Crystal  Space group  Case  Theory  Remark  ΔE vs. the calculation with initially parallel spins [meV per Mn atom]
cubic Mn₃Pt  Pm3̄m  120° spin configuration  GGA-PBEsol  doubtful  -230.6
CMn2  C2/m  spins up-down-up-down  WC  doubtful: it includes the strain energy of another functional's geometry  36.50